When TaSn2 [Fddd] is calculated with DFT-PBEsol, the electron-phonon resistivity at 300 K along the direction of highest conductivity is 47.10 μΩ·cm, the ρ_max/ρ_min over crystal directions is 1.46, the phonon-limited electrical resistivity at 77 K from the Ziman formula is 11.00 μΩ·cm, the temperature coefficient of the phonon-limited resistivity at 300 K is 0.345 % per K, the Drude relaxation time at 300 K is 6.9 fs and the Drude plasma frequency ωp from PBEsol is 3.64 eV.